## C10H13Cl3CoN4 in Cc
r²SCAN+rVV10 results
conduction-band density-of-states effective mass: 4.6 m₀
N_c at 300 K: 2.5e+20 cm^-3
energy separation to the next conduction band of the same spin: 0.00 eV
energy offset to the CBM of the other spin channel: 0.70 eV
m_h*: 36 m₀
hole DOS mass m_dh: 10 m₀